DFT results

Within PET-OMat-S (machine-learned potential), Ca2 N1 Sb1 Sr1 [P4/mmm, #123] is found to have a cell volume (5 atoms) of 124.8 Å³.
Al1 Ir1 Sr1 [P4/nmm, #129] was studied in r²SCAN+rVV10, where its cell volume equals 146.2 Å³, its number of atoms in the cell equals 6 and its volume per atom equals 24.36 Å³.
Within vdW-DF2, orthorhombic lanthanum ferrite is found to have a cell volume of 262.6 Å³ and a number of formula units Z of 4.
Bi4Se3 [R-3m] was studied in GFN1-xTB (tight binding), where its cell volume (hexagonal axes) equals 576.3 Å³ and its number of atoms in the cell equals 21.
rock-salt scandium monosulfide was studied in PET-MAD-S 1.6 (machine-learned potential), where its cell volume equals 141.6 Å³ and its number of atoms in the cell equals 8.
Within PBEsol, Al2 Ga1 In2 N5 [R-3m, #166] is found to have a cell volume (hexagonal axes) of 306.4 Å³, a number of formula units Z of 3 and a volume per atom of 10.21 Å³.
BiS2 (bismuth disulfide) [C2/m, #12] was studied in HSE06+D3, where its cell volume equals 539.3 Å³ and its number of formula units Z equals 8.
Within r²SCAN+rVV10, C14H14Br2N6O [P-1, #2] is found to have a cell volume of 791.1 Å³, a number of formula units Z of 2 and a volume per atom of 10.69 Å³.
F4 Mg1 Yb1 [C2/c, #15] was studied in r2SCAN, where its cell volume equals 304.6 Å³ and its number of atoms in the cell equals 24.
CaMgSn2O6 [R3] was studied in HSE06, where its cell volume (hexagonal axes, 30 atoms) equals 367.5 Å³.
Ta3 W5 [P4/mmm, #123] was studied in r2SCAN, where its cell volume (8 atoms) equals 132.6 Å³.
F1 Rb5 S4 [I4/mcm, #140] was studied in r²SCAN+rVV10, where its cell volume (Z = 4) equals 1237 Å³.
Al1 Cu1 Hg2 S4 [I-42m, #121] was studied in r²SCAN+SOC, where its cell volume (16 atoms) equals 348.3 Å³.
Within rev-vdW-DF2, Nb5 Se2 [I4/mmm, #139] is found to have a cell volume (Z = 2) of 262.8 Å³ and a volume per atom of 18.77 Å³.
Within optB88-vdW, ThCr2Si2-type LaIr2Si2 is found to have a cell volume of 179.5 Å³ and a number of formula units Z of 2.
Within r2SCAN, Ba3 Ge7 Pb2 [C2/m, #12] is found to have a cell volume (24 atoms) of 660.3 Å³.